First-principles data

* triclinic Zn₄Hf₃SnO₁₂ (P1̄, no. 2): PBEsol unit cell volume (20 atoms) 222.5 Å³, volume per atom 11.13 Å³
* orthorhombic RhNbO₄ (Cmmm, no. 65): r2SCAN unit cell volume 404.6 Å³, number of formula units Z 6
* K2BrClF2 (I4mm): PBEsol volume of the unit cell 271.7 Å³, number of atoms in the cell 12, volume per atom 22.64 Å³
* rhombohedral Ba₂STe (R3̄m, no. 166): r2SCAN cell volume V (hexagonal axes) 458.4 Å³, number of formula units Z 3
* orthorhombic NbMoRuCo (Pmmm, no. 47): LDA volume of the conventional unit cell 55.17 Å³, number of formula units Z 1
* monoclinic CsKBe₂Br₆ (Cm, no. 8): SevenNet-l3i5 (machine-learned potential) volume of the conventional unit cell (20 atoms) 704.7 Å³
* orthorhombic ThSbN (Cmcm, no. 63): r2SCAN unit cell volume 279.4 Å³, number of formula units Z 4, volume per atom 23.28 Å³
* Ga3NSb2 (I-4m2): PBE volume of the conventional unit cell (12 atoms) 280.0 Å³, volume per atom 23.34 Å³